[r2SCAN] LaRu₂Ga₂C (P4/mmm, #123): shear modulus = 97.2 GPa, Young's modulus = 242 GPa, Poisson ratio = 0.25, density = 8.48 g/cm³, hydrostatic bulk modulus = 154 GPa, universal anisotropy index = 0.28
[r2SCAN] BaMgZn2Si2 (P-3m1): shear modulus = 35.7 GPa, Young's modulus = 89.0 GPa, Poisson ratio = 0.25, density = 4.53 g/cm³, hydrostatic bulk modulus = 55.6 GPa, universal anisotropy index = 1.6
[r2SCAN] Ba5Zn (C2/m): shear modulus = 7.0 GPa, Young's modulus = 17.2 GPa, Poisson ratio = 0.22, density = 3.81 g/cm³, hydrostatic bulk modulus = 10.2 GPa, universal anisotropy index = 0.52
[r2SCAN] CaAg₂O₄ (I4₁/a, #88): shear modulus = 49.3 GPa, Young's modulus = 129 GPa, Poisson ratio = 0.31, density = 5.99 g/cm³, hydrostatic bulk modulus = 108 GPa, universal anisotropy index = 0.73
[r2SCAN] Tl₃Al₇S₁₂ (P2₁, #4): shear modulus = 15.2 GPa, Young's modulus = 38.0 GPa, Poisson ratio = 0.25, density = 3.61 g/cm³, hydrostatic bulk modulus = 25.0 GPa, universal anisotropy index = 0.19
[r2SCAN+rVV10] SrAgBi₂ (I4/mmm, #139): shear modulus = 16.9 GPa, Young's modulus = 44.6 GPa, Poisson ratio = 0.32, density = 8.81 g/cm³, hydrostatic bulk modulus = 38.7 GPa, universal anisotropy index = 0.85
[r2SCAN+rVV10] CuMg₂AlTe₄ (I4̄2m, #121): shear modulus = 18 GPa, Young's modulus = 47 GPa
[r2SCAN] MgIr2Sn2 (Pmmn): shear modulus = 57.7 GPa, Young's modulus = 152 GPa, Poisson ratio = 0.32, density = 11.4 g/cm³, hydrostatic bulk modulus = 139 GPa, universal anisotropy index = 0.31